Calculated properties

According to DFT-r2SCAN, kappa-Zr9Mo4Co has a vibrational free energy at 50 K of 28 meV atom⁻¹, a vibrational free energy at 100 K of 24 meV atom⁻¹, a vibrational free energy at 200 K of 4 meV atom⁻¹, a vibrational free energy at 298 K of -27 meV atom⁻¹, a vibrational free energy at 600 K of -165 meV atom⁻¹ and a vibrational free energy at 1000 K of -409 meV atom⁻¹. At the DFT-r2SCAN level, rhombohedral Cs2RbAmF6 (cesium rubidium americium fluoride) (R-3m, rhombohedral) shows a local magnetic moment on Am of 5.37 μ_B.